Simulation summary

Task: estimate the rVV10 result for Si6H16O4P2 (space group P-1).
Answer: unit cell volume (Z = 1) 364.7 Å³

Q: What does DFT-r2SCAN give for YHfF7 (space group P21, No. 4)?
A: The unit cell volume is 275.8 Å³, the number of formula units Z is 2 and the volume per atom is 15.32 Å³.

Q: What does Stillinger-Weber (force field) give for Hg3Zn2Te5 (space group Cm, No. 8)?
A: The unit cell volume is 629.0 Å³, the number of formula units Z is 2 and the volume per atom is 31.45 Å³.

Task: estimate the DFT-r2SCAN result for Ga5AlSb6 (space group P31m, No. 157).
Answer: unit cell volume (Z = 1) 347.1 Å³ and volume per atom 28.93 Å³

Task: estimate the PET-OMat-S (machine-learned potential) result for ZrTiSe4 (space group P-4m2, No. 115).
Answer: conventional cell volume 139.2 Å³ and number of formula units Z 1

Task: estimate the rev-vdW-DF2 result for Sn4S3Se (space group Amm2, No. 38).
Answer: cell volume V (16 atoms) 397.4 Å³ and volume per atom 24.84 Å³

Q: What does DFT-r2SCAN give for GeZrTi2O8 (space group P422, No. 89)?
A: The volume of the unit cell (12 atoms) is 119.3 Å³.

Q: What does vdW-DF3-opt1 give for KAlTe2 (space group C2, No. 5)?
A: The cell volume (Z = 4) is 646.4 Å³.

Q: What does DFT-r2SCAN give for Y2Fe12Co5 (space group R-3m)?
A: The volume of the unit cell (hexagonal axes) is 769.5 Å³, the number of atoms in the cell is 57 and the volume per atom is 13.50 Å³.

Q: What does r2SCAN+SOC give for BaSrZn2Si2 (space group P-3m1, No. 164)?
A: The unit cell volume (6 atoms) is 151.9 Å³ and the volume per atom is 25.31 Å³.

Q: What does PET-OMat-S (machine-learned potential) give for Fe2Ir4Ni3 (space group C2/m, No. 12) (remark: not the ground state)?
A: The unit cell volume is 228.6 Å³, the number of formula units Z is 2 and the volume per atom is 12.70 Å³.

Q: What does DFT-r2SCAN give for Mg2PbSnTe4 (space group P2/m, No. 10)?
A: The unit cell volume is 241.0 Å³ and the number of atoms in the cell is 8.

Q: What does r2SCAN+rVV10 give for Zr2PbB (space group R-3m, No. 166)?
A: The volume of the unit cell (hexagonal axes, Z = 3) is 237.4 Å³.

Q: What does DFT-r2SCAN give for Mg2GaSbO6 (space group R3)?
A: The cell volume (hexagonal axes, Z = 3) is 315.9 Å³.

Task: estimate the RPBE result for wurtzite MnSe (remark: not the ground state).
Answer: cell volume V 108.7 Å³ and number of formula units Z 2

Task: estimate the DFT-r2SCAN result for Cs2KTl3I6 (space group Cm, No. 8).
Answer: cell volume V (Z = 2) 1171 Å³